Na on Ga's site in NaGaO2 (space group Pna21) (in the growth that favours it most) was studied in r2SCAN with HSE06 band edges, where its formation energy (EF = Eg/2) equals 2.55 eV.

Within r2SCAN+rVV10 with HSE06 band edges, the Bi_Pb defect in B1 PbS (optimal growth conditions for forming the defect) (remark: further charges may be stable) is found to have a formation energy (EF = Eg/2) of 0.01 eV.

Within r2SCAN with HSE06 band edges, the Y_In defect in InO6Y3 (space group R-3) (3b lattice site, (x, y, z) = (0, 0, 0.5), growth limit where this defect forms most easily) (remark: further charges may be stable; Its formation energy is below zero at every Fermi level, so either the crystal takes up this defect in bulk, or a competing phase that would limit it isn't listed) is found to have a formation energy (EF = Eg/2) of -0.12 eV.

Within r2SCAN with HSE06 band edges, the V_O defect in As2BaO6 (space group C2/c) (8f position, fractional coordinates 0.18, 0.38, 0.04, synthesis conditions most favouring the defect) (remark: further charges may be stable) is found to have a formation energy (EF = Eg/2) of 1.53 eV.

The La_Ca defect in CaO5Sr4 (space group I4/m) (optimal growth conditions for forming the defect) was studied in r2SCAN with HSE06 band edges (remark: further charges may be stable), where its formation energy (EF = Eg/2) equals -1.71 eV.

The Ge_P defect in IrP2 (space group P21/c) (4e (0.34, 0.62, 0.13), under optimal growth conditions for forming this defect) was studied in r2SCAN with HSE06 band edges, where its formation energy (EF = Eg/2) equals 0.42 eV.

Holmium on the germanium site in germanium disulfide (space group I-42d) (growth conditions giving the lowest defect formation energy) was studied in r2SCAN with HSE06 band edges (remark: further charges may be stable), where its formation energy (EF = Eg/2) equals 1.75 eV.

Within r2SCAN+rVV10 with HSE06 band edges, the C_Sb defect in Al2InSb3 (space group Cc) (Wyckoff site 4a, (x, y, z) = (0.13, 0.26, 0.87), atomic chemical potentials minimizing the defect formation energy) is found to have a formation energy (EF = Eg/2) of 1.74 eV.

O vacancy in Sr3Ga3SbSi2O14 (space group P321) (site 6g at 0.09 0.22 0.77, in the growth that favours it most) was studied in r2SCAN with HSE06 band edges (remark: further charges may be stable; From another starting structure this defect rearranged the whole cell, so a lower form exists, its energies are upper limits, and its levels may be wrong), where its formation energy (EF = Eg/2) equals 1.57 eV.

The Cl_O defect in LuO6Y3 (space group C2) (4c site at fractional coordinates (0.14, 0.38, 0.26), growth optimized for forming this defect) was studied in r2SCAN with HSE06 band edges (remark: further charges may be stable), where its formation energy (EF = Eg/2) equals 0.12 eV.

Sr vacancy in Sr2Ge2Se5 (space group P21/c) (site 4e at 0.01 0.16 0.47, in the growth that favours it most) was studied in r2SCAN+rVV10 with HSE06 band edges (remark: further charges may be stable), where its formation energy (EF = Eg/2) equals 1.15 eV.

La on Sr's site in SrYF5 (space group C2/c) (in the growth that favours it most) was studied in r2SCAN with HSE06 band edges, where its formation energy (EF = Eg/2) equals -2.63 eV.

The O_I defect in GeI2La2 (space group R-3m) (optimal growth conditions for forming the defect) was studied in r2SCAN+rVV10 with HSE06 band edges, where its formation energy (EF = Eg/2) equals 1.77 eV.

The Al_Zn defect in wurtzite-stannite Cu2S4SnZn (optimal growth conditions for forming the defect) was studied in r2SCAN with HSE06 band edges (remark: further charges may be stable), where its formation energy (EF = Eg/2) equals 0.45 eV.

The Ta_Li defect in LiO8Ta3 (space group C2/c) (optimal growth conditions for forming the defect) was studied in r2SCAN with HSE06 band edges (remark: further charges may be stable), where its formation energy (EF = Eg/2) equals -5.36 eV.

The O_Se defect in monoclinic InSe (optimal growth conditions for forming the defect) was studied in r2SCAN+rVV10 with HSE06 band edges, where its formation energy (EF = Eg/2) equals 0.81 eV.

Within r2SCAN with HSE06 band edges, interstitial H in MgB7 (space group Imma) (in the growth that favours it most) is found to have a formation energy (EF = Eg/2) of 0.95 eV.

F on O's site in Tm3B5O12 (space group Pmna) (site 4h at 0 0.24 0.93, in the growth that favours it most) was studied in r2SCAN with HSE06 band edges, where its formation energy (EF = Eg/2) equals 0.31 eV.

The Al_Zn defect in melilite-type Ba2Ge2O7Zn (optimal growth conditions for forming the defect) was studied in r2SCAN with HSE06 band edges, where its formation energy (EF = Eg/2) equals -1.06 eV.

The In_Cd defect in Cd5OS4 (space group I-4m2) (4e (0, 0, 0.22), under optimal growth conditions for forming this defect) was studied in r2SCAN with HSE06 band edges (remark: further charges may be stable), where its formation energy (EF = Eg/2) equals -0.21 eV.

Within r2SCAN with HSE06 band edges, the V_O defect in O4Sn2Ti (space group P42/mbc) (Wyckoff position 8g (0.34, 0.84, 0.25), chemical potential limit giving the lowest defect formation energy) (remark: further charges may be stable) is found to have a formation energy (EF = Eg/2) of 1.29 eV.

The N_O defect in rhombohedral Ca3O5Si (space group R3m) (9b lattice site, (x, y, z) = (0.12, 0.88, 0.46), growth limit where this defect forms most easily) was studied in r2SCAN with HSE06 band edges (remark: The perfect crystal gains by a distortion that a defect or a carrier set off in another calculation, so it is probably unstable at 0 K, and these numbers are for the undistorted form), where its formation energy (EF = Eg/2) equals 1.43 eV.

Within r2SCAN with HSE06 band edges, the V_O defect in HfOS (space group P213) (optimal growth conditions for forming the defect) (remark: further charges may be stable) is found to have a formation energy (EF = Eg/2) of 0.89 eV.

The Cl_S defect in Li4P2S6 (space group P-3m1) (6i site at (0.23, 0.77, 0.24), under the growth conditions most favorable for the defect) was studied in r2SCAN with HSE06 band edges, where its formation energy (EF = Eg/2) equals 1.57 eV.